DFT results

compound	space group	system	theory	remark	result
Ca3MoO6	P21/c	n-type carriers	r2SCAN+SOC	-	thermopower S with 1e+18 carriers/cm³ at 600 K -720 uV/K; thermopower S with 1e+19 carriers/cm³ at 600 K -522 uV/K; thermopower S with 1e+20 carriers/cm³ at 600 K -329 uV/K; thermopower S with 1e+21 carriers/cm³ at 600 K -159 uV/K
amorphous ZnO-Ga2O3 (molar ratio 69.3:30.7)	-	-	r2SCAN with HSE06's shift	a learned potential made the glass	refractive index at 633 nm 1.952